Simulation summary

r2SCAN meta-GGA gives NbV3N5 (space group Cm) a volume of the unit cell of 177.4 Å³, a number of atoms in the cell of 18 and a volume per atom of 9.857 Å³. r2SCAN+rVV10 predicts that orthorhombic FeGeOSe (space group Pca2<sub>1</sub>) (remark: not the ground state) has a volume of the unit cell of 292.2 Å³ and a number of atoms in the cell of 16. BLYP gives monoclinic Ca<sub>2</sub>GeS<sub>3</sub> (space group C2/c) a volume of the unit cell (Z = 4) of 580.2 Å³. PET-MAD-S 1.6+D3(BJ) (machine-learned potential) gives Janus SnSSe a volume of the unit cell (3 atoms) of 73.15 Å³. r2SCAN+rVV10 predicts that B31 manganese monophosphide has a volume of the unit cell (Z = 4) of 97.52 Å³ and a volume per atom of 12.19 Å³. HSE06 hybrid DFT gives hexagonal Ti<sub>2</sub>TaAlC<sub>2</sub> (space group P6<sub>3</sub>mc) a volume of the unit cell of 151.9 Å³ and a number of atoms in the cell of 12. MS0 predicts that cubic cuprous phosphate (space group P-43m) has a volume of the unit cell of 89.75 Å³ and a number of formula units Z of 1. PET-OMat-S (machine-learned potential) predicts that CsPbBr2I (space group P4/mmm) has a volume of the unit cell of 231.6 Å³, a number of atoms in the cell of 5 and a volume per atom of 46.31 Å³. r2SCAN meta-GGA predicts that Sr4AuIn3 (space group P4/mmm) has a volume of the unit cell of 255.1 Å³ and a number of formula units Z of 1. HSE06 hybrid DFT predicts that Pd5Pt (space group P-62m) has a volume of the unit cell of 89.93 Å³ and a number of formula units Z of 1. GFN1-xTB (tight binding) predicts that hexagonal WMoS<sub>4</sub> (space group P-6m2) (remark: doubtful: it relaxed to a cell whose proportions differ from the given one's by over 8%) has a volume of the unit cell of 103.8 Å³, a number of formula units Z of 1 and a volume per atom of 17.30 Å³. MS2 gives rock-salt ZrN (space group Fm-3m) a volume of the unit cell (8 atoms) of 95.20 Å³. r2SCAN meta-GGA predicts that tetragonal In<sub>2</sub>PAs (space group P-4m2) has a volume of the unit cell of 108.3 Å³ and a number of formula units Z of 1. DFT (PBEsol) predicts that LiInTe2 (space group R-3m) has a volume of the unit cell (hexagonal axes, Z = 3) of 315.1 Å³. r2SCAN meta-GGA gives tetragonal Al<sub>2</sub>MoO<sub>6</sub> (space group P4<sub>2</sub>/mnm) a volume of the unit cell of 172.6 Å³ and a number of atoms in the cell of 18. r2SCAN meta-GGA predicts that orthorhombic Ni<sub>9</sub>Zn<sub>2</sub>Ga<sub>7</sub> (space group Cmmm) has a volume of the unit cell (36 atoms) of 427.0 Å³.